{"formula": "Cl₂ITi", "sg": "Amm2", "xc": "r2SCAN+U+rVV10", "energy above the hull (EAH) [meV atom⁻¹]": 45, "calculated density [g/cm3]": 3.37, "DFT+SOC formation energy [eV per atom]": -1.527}
{"formula": "AsBr₃Ca₆N₂", "sg": "C2/m", "xc": "r²SCAN", "energy above the hull (EAH) [meV atom⁻¹]": 44, "cohesion energy [eV per atom]": 4.06, "calculated density [g/cm3]": 3.52}
{"formula": "FeTe", "sg": "Cmme", "xc": "r2SCAN+rVV10", "energy above the hull (EAH) [meV atom⁻¹]": 0.0, "cohesion energy [eV per atom]": 3.82, "calculated density [g/cm3]": 6.06, "DFT+SOC formation energy [eV per atom]": -0.095, "measured": "FeTe (P4/nmm): cohesive energy = 650 kJ/mol, or 3.37 eV per atom (heats of formation), density = 6.8 g/cm³"}
{"formula": "Cl₆KMg₂Na", "sg": "C2/c", "xc": "r2SCAN+rVV10", "energy above the hull (EAH) [meV atom⁻¹]": 94, "cohesion energy [eV per atom]": 3.51, "calculated density [g/cm3]": 1.93}